Calculated properties

At the r2SCAN meta-GGA level, the 121Sb Mössbauer effect in NiCoSb₂S₂ in P2₁ shows an average Mössbauer isomer shift (IS) referenced to InSb of -1.77 mm/s.
At the r²SCAN+rVV10 level, Y₆Si₂SbSe₃ in C2/m shows an elastic constant C44 of 71.8 GPa, an elastic constant C55 of 41.2 GPa, an elastic constant C66 of 39.3 GPa, an elastic constant C15 of 14.1 GPa, an elastic constant C25 of -7.4 GPa and an elastic constant C35 of -5.9 GPa.
According to r2SCAN meta-GGA, ThZr₂Co₉ in R3̄m has a net magnetic moment μ of 0.86 Bohr magnetons per atom.
At the r²SCAN+rVV10 level, lanthanum oxyselenide in P3̄m1 shows a compression modulus of 101 GPa.